Computed values

compound  space group  case  method  remark  result
orthorhombic perovskite scandium aluminate  -  temperature: 300  Boltzmann equation in the hybrid HSE06  -  mean lattice thermal conductivity at 300 K by the Boltzmann equation in HSE06 10.86 W/(m K); lattice thermal conductivity in its worst direction at 300 K by the Boltzmann equation in HSE06 10.09 W/(m K); ratio of the best direction's lattice thermal conductivity to the worst's at 300 K by the Boltzmann equation in HSE06 1.16; mean width of the phonons, as a share of their frequency, at 300 K by the Boltzmann equation in HSE06 1.30 %; share of the lattice thermal conductivity that is tunnelling between modes at 300 K by the Boltzmann equation in HSE06 6.22 %
ZnSn0.375Si0.625As2  I-42d  random alloy  HSE06  -  computed band gap with spin-orbit coupling 1.45 eV
lithium fluorosulfonate (LiSO3F)  C2/m  two-dimensional crystal, 2-layer slab  rVV10  -  cleavage energy 0.27 J/m²
lanthanum rhodium silicide (La2Rh3Si5)  Ibam  -  r²SCAN  -  formation energy -1.00 eV per atom
CsCaCO3F  P-62m  -  r²SCAN  -  vibrational free energy (50 K) 78 meV/atom; vibrational free energy (100 K) 75 meV/atom; vibrational free energy (200 K) 61 meV/atom; vibrational free energy (298 K) 40 meV/atom; vibrational free energy (600 K) -61 meV/atom; vibrational free energy (1000 K) -247 meV/atom
C12H14N4O4  P-1  -  r2SCAN+rVV10  -  electron density of states mass 6.7 m_e; effective density of conduction states at 300 K 4.4e+20 per cm³; distance to the next conduction band 0.00 eV; hole mass 9.2 m_e; hole density of states mass 9.1 m_e; effective density of valence states at 300 K 6.9e+20 per cm³
V3OF11  P1  -  r2SCAN+U+rVV10  -  electrons per atom (filled shells, V 3d) 2.7; band centre from the valence band top (filled shells, V 3d) -4.63 eV; electrons per atom (filled shells, O 2p) 4.5; band centre from the valence band top (filled shells, O 2p) -3.96 eV; electrons per atom (filled shells, F 2p) 5.5; band centre from the valence band top (filled shells, F 2p) -4.28 eV
Rb4MgP2  R-3m  -  HISS  -  lowest optical phonon at the zone centre (negative if imaginary) 39.07 cm⁻¹
intermetallic Ni2Cu  I4/mmm  -  r²SCAN  -  colour CIELAB (L*) 85; colour CIELAB (a*) 1; colour CIELAB (b*) 4; colour CIELAB (C*) 4
intermetallic GdGa2  P6/mmm  +3% strain along the [1-100] axis, no transverse cell relaxation  PET-OMat-S (machine-learned potential)  -  energy relative to the unstrained cell 8.989 meV/atom; uniaxial stress, positive in tension 4.163 GPa
AlScYLaO6  R3  +1.6% (0001) biaxial strain, out-of-plane dimension fixed  MACE-MPA-0+D3(BJ) (machine-learned potential)  -  energy relative to the unstrained cell 8.368 meV/atom; mean in-plane stress, positive in tension 6.881 GPa
intermetallic ZrTaMn4  R3m  -  r²SCAN  -  mean Bader charge (Zr) 1.35 e; mean Bader charge (Ta) 0.32 e; mean Bader charge (Mn) -0.42 e
intermetallic Y6ZnHg3In2  I4mm  -  LDA  doubtful: it includes the strain energy of another functional's geometry  energy of mixing from Y3Zn2In and Y3Hg2In in the P4/mmm structure 5.015 meV/atom
intermetallic MgPd5  Cmmm  -  EAM (force field)  -  lowest optical phonon at the zone centre (negative if imaginary) 103.2 cm⁻¹
CdZnPbBeS4  I-4  -  WC  -  formation energy -0.67 eV per atom
CaSr3N2H2  R-3m  -  HSE06  -  formation energy -0.66 eV per atom
lanthanum palladium antimonide (LaPdSb)  P63/mmc  -  r2SCAN+rVV10  -  reflectance (450 nm) 39 %; reflectance (550 nm) 43 %; reflectance (633 nm) 51 %; reflectance (650 nm) 52 %
VIrSn  F-43m  -  PET-OMat-S (machine-learned potential)  -  formation energy -0.29 eV per atom
barium cadmium oxide (BaCdO2)  P3121  -  r2SCAN+rVV10  -  computed smallest direct gap 2.080 eV
Ba2SnS3F2  Pnma  -  r²SCAN  -  mean on site force constant (Ba) 90 N/m; mean on site force constant (Sn) 235 N/m; mean on site force constant (S) 110 N/m; mean on site force constant (F) 55 N/m
ordered Sr0.5Ca0.5Cl2  P4/mmm  SL with (m, n) = (1, 1)  CAM-B3LYP  -  computed band gap 9.31 eV
La3PdZn2  P4/mmm  -  r²SCAN  -  resistivity times mean free path along worst axis 26.5 ×10⁻¹⁶ Ω m²; spin polarisation of current -5 %
lanthanum yttrium boride (LaYB12)  P4/mmm  -  r²SCAN  -  resistivity times mean free path along worst axis 16.6 ×10⁻¹⁶ Ω m²
intermetallic Mg2MnRh3  Cmmm  -  r²SCAN  -  elastic constant (C11) 257 GPa; elastic constant (C12) 69.1 GPa; elastic constant (C13) 101 GPa; elastic constant (C22) 253 GPa; elastic constant (C23) 101 GPa; elastic constant (C33) 218 GPa
InAcO2Se  P21/m  -  r²SCAN  -  electron mass (at 15° from the normal to the bc plane) 0.27 m_e; electron mass (along b) 0.35 m_e; electron mass (at 15° from c) 0.46 m_e
β-calcium tetraborate  -  n-type carriers  r2SCAN+SOC  -  Seebeck coefficient at 300 K (doping 1e+18 per cm³) -594 μV/K; Seebeck coefficient at 300 K (doping 1e+19 per cm³) -396 μV/K; Seebeck coefficient at 300 K (doping 1e+20 per cm³) -209 μV/K; Seebeck coefficient at 300 K (doping 1e+21 per cm³) -67 μV/K
L12 Cu3Pt  -  zirconium replacing copper, site fraction 1/24  HISS  -  density of states within about 0.4 eV of the Fermi level 0.185 states/eV per atom
ordered ZnSe0.625Te0.375  P3m1  -  AK13  -  mean electron effective mass 0.21 electron masses
lanthanum antimonide (La3Sb)  Pm-3m  -  r2SCAN+rVV10  -  wavelength (dip in reflectance) 450 nm; reflectance (dip in reflectance) 39 %
Bi4Ta2O11  P-1  Ti on Ta's site, site 2i at 0.42 0.7 0.69  r2SCAN with HSE06 band edges  -  transition level above valence band (-1/-2) 3.57 eV; transition level below conduction band (-1/-2) 0.48 eV
Tl2SrCeS4  P2/m  -  r2SCAN+SOC  -  valence spin splitting 0.00 meV; valence spin splitting coefficient α 0.00 eV Å; conduction spin splitting 0.00 meV; conduction spin splitting coefficient α 0.00 eV Å
intermetallic Hf2PdGa  P4/mmm  -  r²SCAN  -  electrons per atom (filled shells, Hf 5d) 3.0; band centre from the Fermi level (filled shells, Hf 5d) -2.22 eV; electrons per atom (filled shells, Pd 4d) 9.2; band centre from the Fermi level (filled shells, Pd 4d) -3.76 eV; electrons per atom (filled shells, Ga 4s) 1.1; band centre from the Fermi level (filled shells, Ga 4s) -6.90 eV